Task: estimate the r²SCAN result for AgCdGaTe3 (space group Cm).
Answer: volume 32.3 Å³ per atom

Q: What does r2SCAN+DMFT at 600 K with a fixed double counting, paramagnetic give for Ti₆InSb (space group Pm3̄, No. 200)?
A: The paramagnet's gap by DMFT is 0.0 eV, the mass enhancement by DMFT is 1.34, the electronic heat capacity coefficient γ by DMFT, per formula unit is 37.3 mJ/(mol K²), the largest instantaneous local moment along one axis by DMFT is 1.66 μB and the paramagnet's largest lasting local moment along one axis by DMFT is 0.30 μB.